Calculated properties

| Formula | Space group | System | Method | Remark | Result |
|---|---|---|---|---|---|
| Be3SrO4 | P-62c | strontium self-interstitial, under the most favorable growth conditions for the defect | r²SCAN with HSE06 band edges | - | E_form at the VBM (q = +2) -5.27 eV; E_form at the VBM (q = 0) 4.25 eV |
| SnBe2GeP4 | I-4 | phosphorus-site vacancy, under the most favorable growth conditions for the defect | r²SCAN with HSE06 band edges | - | E_form at the VBM (q = +1) 1.28 eV; E_form at the VBM (q = 0) 1.86 eV; E_form at the VBM (q = -1) 2.97 eV |
| In3Sc2YSe6 | C2/m | scandium-site vacancy, under the most favorable growth conditions for the defect | r²SCAN+rVV10 with HSE06 band edges | - | E_form at the VBM (q = 0) 0.45 eV; E_form at the VBM (q = -1) 0.45 eV; E_form at the VBM (q = -2) 0.46 eV; E_form at the VBM (q = -3) 0.48 eV |
| In2TeSe2 | I4_1md | nitrogen dopant on a selenium site, under the most favorable growth conditions for the defect | r²SCAN+rVV10 with HSE06 band edges | - | E_form at the VBM (q = 0) 3.10 eV; E_form at the VBM (q = -1) 3.95 eV |
| Ga2GeTe | I-42d | interstitial H, in the growth that favours it most | r²SCAN+rVV10 with HSE06 band edges | - | E_form at the VBM (q = +1) 1.18 eV; E_form at the VBM (q = -1) 2.18 eV |
| AlGaP2 | P-4m2 | carbon dopant on a phosphorus site, under the most favorable growth conditions for the defect | r²SCAN with HSE06 band edges | - | E_form at the VBM (q = 0) 2.35 eV; E_form at the VBM (q = -1) 2.41 eV |
| Ga2SiS | I-42d | nitrogen dopant on a sulfur site, under the most favorable growth conditions for the defect | r²SCAN with HSE06 band edges | - | E_form at the VBM (q = 0) 3.11 eV; E_form at the VBM (q = -1) 3.16 eV |
| LiGeSe2 | P-1 | antimony dopant on a selenium site, Wyckoff 2i, x = 0.29, y = 0.78, z = 0.4, growth conditions giving the defect its lowest formation energy | r²SCAN with HSE06 band edges | further charges may be stable | E_form at the VBM (q = 0) 1.05 eV; E_form at the VBM (q = -1) 2.17 eV |
| wurtzite indium monophosphide | P6_3mc | zinc dopant on an indium site, under the most favorable growth conditions for the defect | r²SCAN+rVV10 with HSE06 band edges | - | E_form at the VBM (q = 0) 0.93 eV; E_form at the VBM (q = -1) 0.99 eV |
| calcium pyroselenite | Pbca | lanthanum dopant on a calcium site, under the most favorable growth conditions for the defect | r²SCAN with HSE06 band edges | further charges may be stable | E_form at the VBM (q = +1) -1.62 eV; E_form at the VBM (q = 0) 1.11 eV; E_form at the VBM (q = -1) 4.80 eV |
| bismuth oxyselenide | C2/c | nitrogen dopant on an oxygen site, under the most favorable growth conditions for the defect | r²SCAN+rVV10 with HSE06 band edges | further charges may be stable | E_form at the VBM (q = +3) 0.67 eV; E_form at the VBM (q = +1) 1.90 eV; E_form at the VBM (q = 0) 2.96 eV; E_form at the VBM (q = -1) 3.47 eV |
| Ag3AsS4 | Pmn21 | P on S's site, site 4b at 0.23 0.66 0.58, in the growth that favours it most | r²SCAN with HSE06 band edges | further charges may be stable | E_form at the VBM (q = 0) 2.59 eV; E_form at the VBM (q = -1) 3.58 eV |
| pyrochlore La2Hf2O7 | Fd-3m | Nd on La's site, in the growth that favours it most | r²SCAN with HSE06 band edges | further charges may be stable | E_form at the VBM (q = 0) 0.02 eV |
| Li2Rb2SiO4 | P-1 | silicon-site vacancy, under the most favorable growth conditions for the defect | r²SCAN with HSE06 band edges | further charges may be stable | E_form at the VBM (q = +2) 0.97 eV; E_form at the VBM (q = +1) 1.68 eV; E_form at the VBM (q = 0) 3.38 eV; E_form at the VBM (q = -1) 5.86 eV; E_form at the VBM (q = -2) 8.91 eV; E_form at the VBM (q = -3) 13.45 eV |
| SnBaS3 | Pnma | nitrogen dopant on a sulfur site, 4c site (0.47, 0.25, 0.1), most favorable growth conditions for this defect | r²SCAN+rVV10 with HSE06 band edges | further charges may be stable | E_form at the VBM (q = +1) 2.40 eV; E_form at the VBM (q = 0) 3.21 eV; E_form at the VBM (q = -1) 3.98 eV |
| Zr3O3N2 | Cm | zirconium self-interstitial, under the most favorable growth conditions for the defect | r²SCAN with HSE06 band edges | further charges may be stable | E_form at the VBM (q = +4) -6.70 eV; E_form at the VBM (q = +3) -4.38 eV; E_form at the VBM (q = +2) -1.79 eV |